According to SCAN+rVV10, a neutral Pd-site vacancy (site 3 of 3) in Pt2Pd5Al (space group Pbam) (relative to the pure elements, supercell of 32 atoms) (remark: doubtful: it includes the strain energy of another functional's geometry) has a formation enthalpy of 1.59 eV.

At the r2SCAN+rVV10 level, C14H20ClN (space group P21) shows an effective mass of electrons of 5.80 m_e.